| Crystal | Space group | Method | Result |
|---|---|---|---|
| Y3Tc | Pnma | a learned potential, quasi-harmonic to first order, on a structure that the potential relaxed and DFT didn't | mean linear thermal expansion at 300 K by a learned potential 8.7 10⁻⁶/K; mean linear thermal expansion from 300 to 1000 K by a learned potential 8.9 10⁻⁶/K; mean Grüneisen parameter at 300 K by a learned potential 1.08; thermal pressure coefficient at 300 K by a learned potential 1.63 MPa/K; thermal expansion along a at 300 K by a learned potential 13.8 10⁻⁶/K; thermal expansion along b at 300 K by a learned potential 13.7 10⁻⁶/K |
| MgNiF₄ | Cmmm | PET-OMat, quasi-harmonic to first order (on a structure that the potential relaxed and DFT didn't) | mean linear thermal expansion at 300 K by a learned potential 11.4 10⁻⁶/K; mean linear thermal expansion from 300 to 1000 K by a learned potential 13.5 10⁻⁶/K; mean Grüneisen parameter at 300 K by a learned potential 1.07; thermal expansion along a at 300 K by a learned potential 17.0 10⁻⁶/K; thermal expansion along b at 300 K by a learned potential 17.3 10⁻⁶/K; thermal expansion along c at 300 K by a learned potential -0.3 10⁻⁶/K |
| DyRh₂In | Fm3̄m | a learned potential, quasi-harmonic to first order, on a structure that the potential relaxed and DFT didn't | mean linear thermal expansion at 300 K by a learned potential 10.5 10⁻⁶/K; mean linear thermal expansion from 300 to 1000 K by a learned potential 10.8 10⁻⁶/K; mean Grüneisen parameter at 300 K by a learned potential 2.03; thermal pressure coefficient at 300 K by a learned potential 4.60 MPa/K; thermal expansion along a at 300 K by a learned potential 10.5 10⁻⁶/K; thermal expansion along b at 300 K by a learned potential 10.5 10⁻⁶/K |
| Ca₃Mg₄Ir₃ | Im3̄m | a learned potential, quasi-harmonic to first order, on a structure that the potential relaxed and DFT didn't | mean linear thermal expansion at 300 K by a learned potential 11.4 10⁻⁶/K; mean linear thermal expansion from 300 to 1000 K by a learned potential 12.0 10⁻⁶/K; mean Grüneisen parameter at 300 K by a learned potential 1.18; thermal pressure coefficient at 300 K by a learned potential 2.04 MPa/K; thermal expansion along a at 300 K by a learned potential 11.4 10⁻⁶/K; thermal expansion along b at 300 K by a learned potential 11.4 10⁻⁶/K |
| AuGa | Pnma | PET-OMAD, quasi-harmonic to first order (on a structure that the potential relaxed and DFT didn't) | mean linear thermal expansion at 300 K by a learned potential 19.9 10⁻⁶/K; thermal expansion along a at 300 K by a learned potential 21.2 10⁻⁶/K; thermal expansion along b at 300 K by a learned potential 21.7 10⁻⁶/K; thermal expansion along c at 300 K by a learned potential 16.9 10⁻⁶/K |
| Tm₄IrHg₃ | Im3̄m | a learned potential, quasi-harmonic to first order, on a structure that the potential relaxed and DFT didn't | mean linear thermal expansion at 300 K by a learned potential 14.8 10⁻⁶/K; mean linear thermal expansion from 300 to 1000 K by a learned potential 14.9 10⁻⁶/K; mean Grüneisen parameter at 300 K by a learned potential 2.25; thermal pressure coefficient at 300 K by a learned potential 4.12 MPa/K; thermal expansion along a at 300 K by a learned potential 14.8 10⁻⁶/K; thermal expansion along b at 300 K by a learned potential 14.8 10⁻⁶/K |
| Pd₇Ga₃ | C2/m | a learned potential, quasi-harmonic to first order, on a structure that the potential relaxed and DFT didn't | mean linear thermal expansion at 300 K by a learned potential 11.8 10⁻⁶/K; mean linear thermal expansion from 300 to 1000 K by a learned potential 12.1 10⁻⁶/K; mean Grüneisen parameter at 300 K by a learned potential 2.24; thermal pressure coefficient at 300 K by a learned potential 6.15 MPa/K |
| Zr3Ti2Ir3N | P63/mcm | a learned potential, quasi-harmonic to first order, on a structure that the potential relaxed and DFT didn't | mean linear thermal expansion at 300 K by a learned potential 7.6 10⁻⁶/K; mean linear thermal expansion from 300 to 1000 K by a learned potential 8.1 10⁻⁶/K; mean Grüneisen parameter at 300 K by a learned potential 2.01; thermal pressure coefficient at 300 K by a learned potential 4.81 MPa/K; thermal expansion along a at 300 K by a learned potential 7.2 10⁻⁶/K; thermal expansion along b at 300 K by a learned potential 7.2 10⁻⁶/K |
| NbOsSb | F-43m | PET-OMAD, quasi-harmonic to first order (on a structure that the potential relaxed and DFT didn't) | mean linear thermal expansion at 300 K by a learned potential 6.3 10⁻⁶/K; mean linear thermal expansion from 300 to 1000 K by a learned potential 6.6 10⁻⁶/K; mean Grüneisen parameter at 300 K by a learned potential 1.70; thermal expansion along a at 300 K by a learned potential 6.3 10⁻⁶/K; thermal expansion along b at 300 K by a learned potential 6.3 10⁻⁶/K; thermal expansion along c at 300 K by a learned potential 6.3 10⁻⁶/K |
| Hf₅Ga₃H | P6₃/mcm | a learned potential, quasi-harmonic to first order, on a structure that the potential relaxed and DFT didn't | mean linear thermal expansion at 300 K by a learned potential 13.5 10⁻⁶/K; mean Grüneisen parameter at 300 K by a learned potential 2.35; thermal pressure coefficient at 300 K by a learned potential 5.18 MPa/K; thermal expansion along a at 300 K by a learned potential 9.1 10⁻⁶/K; thermal expansion along b at 300 K by a learned potential 9.1 10⁻⁶/K; thermal expansion along c at 300 K by a learned potential 22.2 10⁻⁶/K |
| LiNbTe2 | P63/mmc | PET-MAD, quasi-harmonic to first order (on a structure that the potential relaxed and DFT didn't) | mean linear thermal expansion at 300 K by a learned potential 15.1 10⁻⁶/K; mean Grüneisen parameter at 300 K by a learned potential 1.32; thermal expansion along a at 300 K by a learned potential 7.9 10⁻⁶/K; thermal expansion along b at 300 K by a learned potential 7.9 10⁻⁶/K; thermal expansion along c at 300 K by a learned potential 29.6 10⁻⁶/K |